{"formula": "orthorhombic CoPd2Te2 (010)", "sg": "Ibam, orthorhombic", "xc": "RPBE", "RPBE adsorption energy of H [eV]": 0.43, "RPBE adsorption energy of S [eV]": 1.061, "difference in energy of adsorption (H minus S) at the GGA-RPBE level [eV]": -0.63}
{"formula": "Mn2CoPtN", "sg": "P4/mmm", "xc": "r²SCAN", "number of 3d electrons per manganese atom in filled states": 5.5, "band center ε_3d − EF of occupied Mn states [eV]": -3.09, "number of 3d electrons per cobalt atom in filled states": 7.6, "band center ε_3d − EF of occupied Co states [eV]": -2.25, "number of 5d electrons per platinum atom in filled states": 9.2, "band center ε_5d − EF of occupied Pt states [eV]": -3.26}
{"formula": "triclinic Mg2AsP7", "sg": "P1, triclinic", "case": "-3% [001] uniaxial strain, lateral dimensions fixed", "xc": "B3LYP", "calculated energy gap [eV]": 1.5}
{"formula": "La4CmN5", "sg": "I4", "xc": "r²SCAN", "E_hull [meV atom⁻¹]": 10, "cohesion energy [eV atom⁻¹]": 5.87, "density ρ [g cm⁻³]": 7.94, "total magnetic moment [μB per formula unit]": 0.00, "energy of formation including the spin-orbit interaction [eV atom⁻¹]": -1.531}
{"formula": "monoclinic Na3Pb2TcO6", "sg": "C2/m, monoclinic", "xc": "HSE", "calculated energy gap for one spin direction [eV]": 2.15}
{"formula": "monoclinic Mn4Se3S2", "sg": "C2/m, monoclinic", "xc": "r²SCAN", "volume dependence of the magnetic moment, ∂ln m/∂ln V": 0.24, "bulk modulus B [GPa]": 56.2}
{"formula": "Mn3Cu2IrSi6", "sg": "C2/m", "xc": "r2SCAN+rVV10", "average DOS within approximately ±0.4 eV of the Fermi level [states/eV per atom]": 0.451}
{"formula": "monoclinic C7H5P", "sg": "Pc, monoclinic", "case": "+1% [010] uniaxial strain, lateral dimensions fixed", "xc": "HSE06+BSE", "remark": "doubtful: the cell may not be fully relaxed", "binding energy of the lowest zero-momentum exciton [eV]": 1.693}
{"formula": "Sr3Pt3Zn", "sg": "Cmcm", "xc": "r²SCAN", "B0 [GPa]": 66}
{"formula": "amorphous SrTiO3", "case": "Si_Ti", "xc": "HSE", "remark": "this method failed its lab check; a learned potential made the glass", "SD of the (+1/0) level above EV over sites [eV]": 0.22}
{"formula": "Nb4Ga3", "sg": "I4/mmm", "xc": "PET-OMat-S (machine-learned potential)", "formation energy per atom [eV atom⁻¹]": -0.2}
{"formula": "mixed-valence perovskite CsAuI3", "xc": "r2SCAN+rVV10 shifted to the HSE06 gap", "calculated energy difference ΔE (absorption onset minus band gap) [eV]": 0.03, "direct optical absorption onset E_onset at 10 μm⁻¹ [eV]": 0.85, "ideal solar conversion efficiency of a 0.5 micron thick PV cell without phonon-assisted absorption [%]": 24.4}
{"formula": "tetragonal Hf2Rh", "sg": "I4/mmm, tetragonal", "xc": "r²SCAN", "modulus of rigidity [GPa]": 62.1, "Young's modulus of elasticity [GPa]": 165, "Poisson's ratio": 0.32, "density ρ [g cm⁻³]": 13.7, "bulk modulus B [GPa]": 156, "universal elastic anisotropy index": 0.28}
{"formula": "monoclinic Cu16Fe8IrSi7Se32", "sg": "C2, monoclinic", "xc": "r²SCAN", "density ρ [g cm⁻³]": 5.40, "energy relative to competing phases [meV atom⁻¹]": 66, "cohesion energy [eV atom⁻¹]": 3.78, "N(EF) [per eV per atom]": 0.00}
{"formula": "tetragonal BaSrF4", "sg": "I4_1/amd, tetragonal", "xc": "r²SCAN", "in-plane (ab) electron effective mass [m_e]": 0.53, "electron m* (∥ c) [m_e]": 0.52}
{"formula": "monoclinic Ca2LaSbO6 (001)", "sg": "P2_1/c, monoclinic", "case": "terminated by O over O and LaSb, from the bulk band edges", "xc": "r²SCAN", "surface ionization potential (IP) [eV]": 5.5}